{"formula": "YAu3Al2", "sg": "Cmmm", "xc": "r²SCAN", "average atomic basin volume of yttrium from Bader analysis [Å^3]": 16.1, "average atomic basin volume of gold from Bader analysis [Å^3]": 25.3, "average atomic basin volume of aluminum from Bader analysis [Å^3]": 10.3}
{"formula": "HfTaMn4", "sg": "P-3m1", "xc": "r²SCAN", "average atomic basin volume of hafnium from Bader analysis [Å^3]": 14.9, "average atomic basin volume of tantalum from Bader analysis [Å^3]": 17.4, "average atomic basin volume of manganese from Bader analysis [Å^3]": 14.4}
{"formula": "Sm2Cu2In", "sg": "P4/mbm, no. 127", "xc": "r²SCAN", "average atomic basin volume of samarium from Bader analysis [Å^3]": 19.9, "average atomic basin volume of copper from Bader analysis [Å^3]": 20.5, "average atomic basin volume of indium from Bader analysis [Å^3]": 29.4}
{"formula": "Rb3Sc3TiS8", "sg": "R-3m", "xc": "r2SCAN+rVV10", "average atomic basin volume of rubidium from Bader analysis [Å^3]": 26.4, "average atomic basin volume of scandium from Bader analysis [Å^3]": 10.1, "average atomic basin volume of titanium from Bader analysis [Å^3]": 9.1, "average atomic basin volume of sulfur from Bader analysis [Å^3]": 30.0}
{"formula": "Ba2Mg5Sn3", "sg": "Ibam", "xc": "r²SCAN", "average atomic basin volume of barium from Bader analysis [Å^3]": 30.7, "average atomic basin volume of magnesium from Bader analysis [Å^3]": 14.8, "average atomic basin volume of tin from Bader analysis [Å^3]": 54.1}
{"formula": "Ba3V(BO3)3", "sg": "R-3, no. 148", "xc": "r2SCAN+U", "average atomic basin volume of barium from Bader analysis [Å^3]": 23.1, "average atomic basin volume of vanadium from Bader analysis [Å^3]": 8.1, "average atomic basin volume of boron from Bader analysis [Å^3]": 1.5, "average atomic basin volume of oxygen from Bader analysis [Å^3]": 14.6}
{"formula": "ScCo2Al10", "sg": "Cmcm, no. 63", "xc": "r²SCAN", "average atomic basin volume of scandium from Bader analysis [Å^3]": 12.1, "average atomic basin volume of cobalt from Bader analysis [Å^3]": 28.2, "average atomic basin volume of aluminum from Bader analysis [Å^3]": 12.4}
{"formula": "ZrNbFe4", "sg": "F-43m, no. 216", "xc": "r²SCAN", "average atomic basin volume of zirconium from Bader analysis [Å^3]": 13.6, "average atomic basin volume of niobium from Bader analysis [Å^3]": 16.1, "average atomic basin volume of iron from Bader analysis [Å^3]": 14.0}